First-principles data

SrAl2S4 (Cccm) by a photodiode's simulation (drift-diffusion, with HSE06's gap and AMSET on r2SCAN's bands) -> photodiode f_3dB 4.08 GHz, η × f_3dB 4.08 GHz, photocurrent density at saturation 534.1 A/cm², quantum efficiency η at λ = 213 nm 100 %
ordered InSe0.25S0.75 (P63/mmc), wavelength: 405, thickness: 500, diameter: 20, bias: 1.2, gap: HSE06, bands: semilocal by a photodiode's simulation (drift-diffusion, with HSE06's gap and AMSET on r2SCAN's bands) -> photodiode f_3dB 42.77 GHz, quantum efficiency η at λ = 405 nm 96 %, η × f_3dB 40.92 GHz, photocurrent density at saturation 6173.1 A/cm²